Calculated properties

| Crystal | Symmetry | Case | Theory | Remark | Result |
|---|---|---|---|---|---|
| ordered VW$_{1.5}$Mo$_{0.5}$ | C2/m, no. 12 | - | r2SCAN | - | theoretical band gap including spin-orbit coupling 0.00 eV |
| Sr$_2$PdAl$_2$ | C2/c, no. 15 | - | r2SCAN | - | free-carrier plasma frequency 2.61 eV; rms Fermi velocity ⟨v_F²⟩^(1/2) 3.83 ×10⁵ m/s; interconnect figure of merit ρλ 30.0 ×10⁻¹⁶ Ω m²; ħω_p,min 2.03 eV; plasma frequency along the direction where it is highest 3.31 eV; resistivity–mean free path product along the best axis 19.9 ×10⁻¹⁶ Ω m² |
| ordered Mg$_{0.5}$Zn$_{0.5}$Se | I$\bar{4}$2d, no. 122 | for T = 300 K | r2SCAN+rVV10 | - | lattice thermal conductivity along the a axis 13 W/(m K); b-axis lattice thermal conductivity 13 W/(m K); κ$_L$,c 13 W/(m K) |
| CrV$_5$(PO$_4$)$_6$ | P1, no. 1 | - | r2SCAN+U | - | bulk modulus 161 GPa |
| dimagnesium tricarbide (Mg$_2$C$_3$) | C2/m, no. 12 | Sn$_{Mg}$, substitution level 1/24 | HSE06 | doubtful: it includes the strain energy of another functional's geometry | ΔE$_{sub}$ 3.47 eV |
| IrPtNi4Si6 | Pmm2 | - | r2SCAN | - | near-Fermi-level density of states (DOS, window half-width ≈ 0.4 eV) 0.227 states/eV per atom |
| alluaudite-type AgMn$_3$(H$_2$AsO$_4$)(AsO$_4$)$_2$ | - | - | r2SCAN+U | - | formation energy per atom -1.57 eV atom⁻¹ |
| Sr$_2$CePuN$_4$ | P2/m, no. 10 | - | r2SCAN | - | average electron effective mass 5.40 m_e |
| Ca$_3$AlP$_3$ | Pnma, no. 62 | Co$_{Al}$, at the chemical potential limit most favorable to the defect | r2SCAN with HSE06 band edges | - | formation energy in the +2 charge state with the Fermi level at the valence band maximum 0.96 eV; formation energy in the +1 charge state with the Fermi level at the valence band maximum 0.99 eV; formation energy in the 0 charge state with the Fermi level at the valence band maximum 1.18 eV; formation energy in the -1 charge state with the Fermi level at the valence band maximum 1.75 eV; formation energy in the -2 charge state with the Fermi level at the valence band maximum 3.25 eV |
| Pd$_7$InP$_2$ | I4/mmm, no. 139 | - | r2SCAN | - | worst-axis ρ$_{0λ}$ 18.6 ×10⁻¹⁶ Ω m² |
| Rb$_2$PtC$_2$ | P$\bar{3}$m1, no. 164 | - | HSE06 + SOC | - | undoped Seebeck coefficient at 900 K -38 μV/K |
| AuInS | P2$_1$/c, no. 14 | - | HSE06 + SOC | - | undoped Seebeck coefficient at 900 K -75 μV/K |
| ordered Hf$_{0.75}$Ti$_{0.25}$O$_2$ | P$\bar{1}$, no. 2 | Hf_Ti–Ti_Hf double antisite, charge: 0 | r2SCAN | - | total energy change on exchanging the positions of two nearby atoms -0.07 eV |
| La2FePt3Ge4 | P-4m2 | - | r2SCAN | - | zz component of the La electric-field-gradient tensor in its principal axis system 3.51 ×10²¹ V/m²; asymmetry parameter of the electric field gradient at La 0.27; La NQCC (absolute value) 17.5 MHz; frequency of the uppermost La NQR line 3.71 MHz; zz component of the Fe electric-field-gradient tensor in its principal axis system -4.36 ×10²¹ V/m²; asymmetry parameter of the electric field gradient at Fe 0.00 |
| WCo2Rh | Cmcm | (221) surface | r2SCAN | - | surface energy per unit area 2.89 J m-2 |
| BaCa$_2$ | Fd$\bar{3}$m, no. 227 | - | r2SCAN | - | magnetic moment 0.00 μ_B/atom |
| Tl$_2$CuI$_3$ | Pnnm, no. 58 | - | r2SCAN+rVV10 | - | thallium 6s occupation number per atom 1.9; mean energy of the filled thallium 6s states measured from the valence band edge -4.67 eV; thallium 6p occupation number per atom 1.0; copper 3d occupation number per atom 9.8; mean energy of the filled copper 3d states measured from the valence band edge -1.26 eV; iodine 5p occupation number per atom 5.3 |
| oldhamite (calcium monosulfide) | - | electrons as charge carriers | HSE06 + SOC | - | Seebeck coefficient α for a doping density of 1e+18/cm³ at 600 K -586 μV/K; Seebeck coefficient α for a doping density of 1e+19/cm³ at 600 K -388 μV/K; Seebeck coefficient α for a doping density of 1e+20/cm³ at 600 K -199 μV/K; Seebeck coefficient α for a doping density of 1e+21/cm³ at 600 K -62 μV/K |
| C$_{28}$H$_{18}$N$_6$O$_{10}$Zn$_2$ | P$\bar{1}$, no. 2 | - | r2SCAN+rVV10 shifted to the HSE06 gap | - | 589 nm refractive index along an indicatrix axis inclined at 11° to a 1.72; refractive index at 12° from [001] at a wavelength of 589 nm 1.82; refractive index n for 589 nm light polarised nearly perpendicular to (010) 2.00 |
| Hf$_2$TiNiCu$_2$Al$_3$ | Amm2, no. 38 | - | r2SCAN | - | DOS at E$_F$ with SOC 0.42 per eV per atom; cohesive energy with SOC 4.92 eV atom⁻¹ |
| Mn$_3$IrSi | P2$_1$3, no. 198 | - | r2SCAN | - | zz component of the Mn electric-field-gradient tensor in its principal axis system 4.85 ×10²¹ V/m²; asymmetry parameter of the electric field gradient at Mn 0.55; Mn NQCC (absolute value) 38.7 MHz; frequency of the uppermost Mn NQR line 11.0 MHz; zz component of the Si electric-field-gradient tensor in its principal axis system 1.46 ×10²¹ V/m²; asymmetry parameter of the electric field gradient at Si 0.28 |
| NaK$_2$OCl | P4/mbm, no. 127 | - | LDA | - | average electron effective mass 0.37 m_e |
| Cd$_3$BeS$_4$ | P$\bar{4}$3m, no. 215 | Cl$_{S}$ | r2SCAN with HSE06 band edges | further charges may be stable | (+1/-1) transition level above the valence band 2.62 eV; (+1/-1) transition level below the conduction band 0.14 eV |
| ZrRu2Sn | Fm-3m | - | MACE-MPA-0 (machine-learned potential) | - | average volume per atom 16.8 A^3/atom |